Calculated properties

Task: estimate the r2SCAN+U result for LiCrVO<sub>4</sub> (space group No. 74).
Answer: unit cell volume 282.0 Å³ and number of formula units Z 4

Q: What does r2SCAN+rVV10 give for ErAgP<sub>2</sub>Se<sub>6</sub> (space group No. 163)?
A: The unit cell volume (20 atoms) is 503.2 Å³.

Q: What does r2SCAN+rVV10 give for Cd<sub>2</sub>Sb<sub>3</sub>Br (space group No. 15)?
A: The unit cell volume is 769.4 Å³ and the number of formula units Z is 4.

Q: What does DFT (r2SCAN) give for MgAl<sub>2</sub>B<sub>6</sub> (space group No. 191)?
A: The unit cell volume is 78.21 Å³ and the number of formula units Z is 1.

Q: What does DFT (r2SCAN) give for HgSO<sub>4</sub> (mercury(II) sulfate) (space group No. 31)?
A: The unit cell volume is 154.1 Å³ and the number of atoms in the cell is 12.

Task: estimate the DFT (LDA) result for In₅AlBi₆ (space group P4̄m2).
Answer: unit cell volume 340.7 Å³ and number of formula units Z 1

Q: What does DFT (PBE) give for rock-salt lithium chloride (space group No. 225)?
A: The unit cell volume (Z = 4) is 136.6 Å³.

Task: estimate the rev-vdW-DF2 result for Sr<sub>4</sub>PbTe<sub>5</sub> (space group No. 87).
Answer: unit cell volume (20 atoms) 737.1 Å³

Q: What does MS-PBEl give for zinc aluminate spinel (space group No. 227)?
A: The unit cell volume (56 atoms) is 540.8 Å³ and the volume per atom is 9.657 Å³.

Task: estimate the DFT (r2SCAN) result for Ti4InC2 (space group Cmcm).
Answer: unit cell volume 388.6 Å³ and number of atoms in the cell 28

Q: What does MACE-MPA-0 (machine-learned potential) give for Ba4ZrTiSn2O12 (space group I4/mmm)?
A: The unit cell volume is 576.6 Å³ and the number of atoms in the cell is 40.

Q: What does optB88-vdW give for Sc<sub>2</sub>Ge<sub>2</sub>S<sub>5</sub> (space group No. 164)?
A: The unit cell volume (Z = 1) is 190.8 Å³.

Q: What does MACE-MPA-0 (machine-learned potential) give for Ge<sub>2</sub>Si<sub>3</sub>O<sub>10</sub> (space group No. 5)?
A: The unit cell volume is 692.5 Å³ and the number of formula units Z is 2.

Q: What does r2SCAN+rVV10 give for O3-NaScO<sub>2</sub>?
A: The unit cell volume (hexagonal axes) is 138.2 Å³ and the number of atoms in the cell is 12.

Task: estimate the DFT (r2SCAN) result for InSCl (space group No. 59).
Answer: unit cell volume (6 atoms) 150.6 Å³

Q: What does DFT (r2SCAN) give for LaCu<sub>3</sub>As<sub>2</sub> (space group No. 12)?
A: The unit cell volume (12 atoms) is 209.6 Å³.

Task: estimate the DFT (r2SCAN) result for V<sub>2</sub>PdAg (space group No. 123).
Answer: unit cell volume 57.78 Å³ and number of formula units Z 1

Q: What does r2SCAN+U give for Ni<sub>2</sub>O<sub>2</sub>(OH) (space group No. 36)?
A: The unit cell volume (Z = 4) is 209.0 Å³.

Q: What does r2SCAN+U give for Cu<sub>3</sub>FeO<sub>3</sub> (space group No. 38)?
A: The unit cell volume (Z = 2) is 151.1 Å³.

Q: What does rev-vdW-DF2 give for Zr<sub>2</sub>TiMoS<sub>8</sub> (space group No. 10)?
A: The unit cell volume is 239.8 Å³ and the number of formula units Z is 1.

Task: estimate the hybrid DFT (HSE06) result for Ti<sub>2</sub>CoZn (space group No. 123).
Answer: unit cell volume 55.86 Å³ and number of atoms in the cell 4

Q: What does HSE06+D3(BJ) give for I<sub>8</sub>BrCl<sub>3</sub> (space group No. 1)?
A: The unit cell volume (12 atoms) is 459.7 Å³ and the volume per atom is 38.31 Å³.

Task: estimate the DFT (r2SCAN) result for K2NaAlP2 (space group Ibam).
Answer: unit cell volume (24 atoms) 604.1 Å³

Task: estimate the PET-OMat-S (machine-learned potential) result for LuScAsTe (space group No. 160).
Answer: unit cell volume (hexagonal axes, 12 atoms) 291.1 Å³ and volume per atom 24.26 Å³

Q: What does DFT (r2SCAN) give for SrAl4O7 (space group C2/c)?
A: The unit cell volume is 628.3 Å³, the number of formula units Z is 4 and the volume per atom is 13.09 Å³.

Q: What does DFT (PBE) give for Sc<sub>2</sub>MgSi<sub>2</sub> (space group No. 127)?
A: The unit cell volume is 186.9 Å³ and the number of atoms in the cell is 10.

Q: What does DFT (r2SCAN) give for Hf<sub>6</sub>AlSn<sub>2</sub> (space group No. 189)?
A: The unit cell volume is 193.7 Å³ and the number of atoms in the cell is 9.

Q: What does DFT (PBEsol) give for MgCd<sub>3</sub>SeTe<sub>3</sub> (space group No. 6)?
A: The unit cell volume is 258.4 Å³ and the number of formula units Z is 1.

Task: estimate the DFT (r2SCAN) result for Hf<sub>3</sub>H<sub>8</sub> (space group No. 166).
Answer: unit cell volume (hexagonal axes) 250.1 Å³ and number of atoms in the cell 33

Task: estimate the DFT (r2SCAN) result for NaY(CO<sub>3</sub>)<sub>2</sub> (sodium yttrium double carbonate) (space group No. 26).
Answer: unit cell volume (20 atoms) 224.6 Å³

Task: estimate the DFT (PBEsol) result for RbKZn<sub>2</sub>P<sub>2</sub> (space group No. 164).
Answer: unit cell volume 147.4 Å³ and number of formula units Z 1

Task: estimate the SevenNet-l3i5 (machine-learned potential) result for VRh (space group P2/m).
Answer: unit cell volume (6 atoms) 82.69 Å³